DFT-r2SCAN run on Mg5Au4In (P4/mmm, no. 123) finished: energy above hull = 20 meV/atom, cohesive energy = 2.98 eV/atom, states at Fermi level = 0.27 per eV per atom, unenhanced Sommerfeld coefficient = 6.3 mJ/(mol K²), density = 9.16 g/cm³, formation energy with spin-orbit coupling = -0.526 eV/atom